formula & symmetry & functional & vibrational entropy (50 K) [J/(mol K)] & vibrational entropy (100 K) [J/(mol K)] & vibrational entropy (200 K) [J/(mol K)] & vibrational entropy (298 K) [J/(mol K)] & vibrational entropy (600 K) [J/(mol K)] & vibrational entropy (1000 K) [J/(mol K)] \\
\hline
Ca2V3O8 & C2/m, no. 12 & r²SCAN+U & 9 & 44 & 139 & 225 & 417 & 575 \\